First-principles data

Ca1 Mo1 N3 (space group C2/m) by HSE06 -> total spin moment 0.00 μB per formula unit
Ti3 Zr1 (space group P6/mmm) by r2SCAN -> total spin moment 0.00 μB per formula unit
Ni1 Pt2 Rh1 (space group Cmmm) by r2SCAN -> total spin moment 1.7 μB per formula unit
YSc2Te (space group Pnma) by r2SCAN (remark: the magnetic order is undecided) -> total spin moment 0.21 μB per formula unit